LiBaScTeO6 (F-43m) by LDA+U => cell volume 460.0 Å³, number of atoms in the cell 40, volume per atom 11.50 Å³
AsSc3SeTe5 (Cm) by PBE+D3(BJ) => unit cell volume (20 atoms) 486.2 Å³
MgZnO2 (I4_1/amd) by r2SCAN => unit cell volume 152.0 Å³, number of formula units Z 4, volume per atom 9.500 Å³
VBiO5 (C2/c) by r2SCAN+D3(BJ) => conventional cell volume (28 atoms) 431.6 Å³
strontium pernitride (C2/c) by PBEsol => unit cell volume 177.4 Å³, number of formula units Z 4
Eu2NiPdGa4 (Amm2) by r2SCAN => cell volume V (16 atoms) 315.7 Å³
InSeS (P2_1/c) by r2SCAN+rVV10 => cell volume (Z = 4) 309.8 Å³
WSnS3Te (P2_1/m) by r2SCAN+rVV10 => unit cell volume 279.3 Å³, number of atoms in the cell 12, volume per atom 23.28 Å³
LaIrGeP (P4/nmm) by r2SCAN => unit-cell volume 167.3 Å³, number of formula units Z 2
TaRh (P2_1/m) by r2SCAN => conventional cell volume 63.23 Å³, number of formula units Z 2, volume per atom 15.81 Å³
YAu3Zn2 (Pnma) by r2SCAN => unit-cell volume (Z = 4) 470.4 Å³
RbKBi2O6 (R3) by r2SCAN => conventional cell volume (hexagonal axes) 532.5 Å³, number of atoms in the cell 30